DFT results

Zn2Mo3O8 in P63mc was studied in r2SCAN+U, where its conventional cell volume equals 286.0 Å³ and its number of atoms in the cell equals 26.
Within DFT (LDA), Ba3Cu2Si4 in C2/m is found to have a volume of the unit cell of 427.3 Å³, a number of atoms in the cell of 18 and a volume per atom of 23.74 Å³.
ordered PtGe0.25Si0.75 in R3m was studied in DFT-PBE, where its cell volume V (hexagonal axes) equals 372.9 Å³, its number of atoms in the cell equals 24 and its volume per atom equals 15.54 Å³.
Within BEEF-vdW, Tl4CdI6 in P4/mnc is found to have a unit cell volume (Z = 2) of 946.2 Å³ and a volume per atom of 43.01 Å³.
Lu3Ni7B2 in P63/mmc was studied in DFT-PBE, where its volume of the conventional unit cell equals 307.2 Å³, its number of formula units Z equals 2 and its volume per atom equals 12.80 Å³.
face-centered tetragonal In was studied in DFT (r2SCAN), where its unit cell volume (2 atoms) equals 52.52 Å³.
CaAg3F12 in R-3c was studied in DFT (r2SCAN), where its unit cell volume (hexagonal axes) equals 1594 Å³ and its number of formula units Z equals 6.
Within r2SCAN+rVV10, BaInSb in Pnma is found to have a unit-cell volume of 433.7 Å³ and a number of formula units Z of 4.
YGaN2 in I-42d was studied in DFT (r2SCAN), where its volume of the conventional unit cell equals 212.2 Å³ and its number of formula units Z equals 4.
InGeSb in Cm was studied in HISS, where its unit-cell volume equals 293.6 Å³ and its number of formula units Z equals 4.
AlB2-type MoB2 was studied in DFT-PBE, where its unit-cell volume equals 26.39 Å³ and its number of atoms in the cell equals 3.
K3Mg2ZnF9 in P-3m1 was studied in DFT (r2SCAN), where its conventional cell volume equals 192.3 Å³ and its number of atoms in the cell equals 15.
Within PET-MAD-S 1.6 (machine-learned potential), FrCdCl3 in Pm-3m is found to have a cell volume (Z = 1) of 146.0 Å³ and a volume per atom of 29.20 Å³.
Within rev-vdW-DF2, NaBeB4 in Cmcm is found to have a unit-cell volume (24 atoms) of 227.5 Å³.
Within DFT (r2SCAN), LaCuIn4 in Cmcm is found to have a volume of the conventional unit cell (24 atoms) of 570.0 Å³.
Within DFT-PBEsol, ZrSn2 in Cmcm is found to have a conventional cell volume of 268.9 Å³, a number of formula units Z of 4 and a volume per atom of 22.41 Å³.
InAlAs2 in P3m1 was studied in DFT (LDA), where its volume of the unit cell equals 98.69 Å³ and its number of formula units Z equals 1.
Within DFT (r2SCAN), ordered Ge0.5Si0.5O2 in Cmmm is found to have a unit cell volume of 102.5 Å³ and a number of atoms in the cell of 12.
half-Heusler TaFeSb in F-43m was studied in DFT (r2SCAN), where its conventional cell volume equals 207.2 Å³, its number of formula units Z equals 4 and its volume per atom equals 17.26 Å³.
AuCuSn in I4/mmm was studied in MACE-MPA-0 (machine-learned potential), where its conventional cell volume (Z = 4) equals 226.5 Å³.
Within DFT (r2SCAN), Ti2Mn in I4/mmm is found to have a volume of the conventional unit cell of 88.38 Å³, a number of atoms in the cell of 6 and a volume per atom of 14.73 Å³.
InGa2TeSSe in Cm was studied in r2SCAN+D3(BJ), where its unit cell volume (Z = 4) equals 663.5 Å³ and its volume per atom equals 27.64 Å³.
YS2 in C2/m was studied in DFT (r2SCAN), where its unit cell volume equals 275.8 Å³, its number of atoms in the cell equals 12 and its volume per atom equals 22.98 Å³.
Within DFT (r2SCAN), BaLaAu2Sn2 in P-3m1 is found to have a unit-cell volume of 173.5 Å³, a number of formula units Z of 1 and a volume per atom of 28.91 Å³.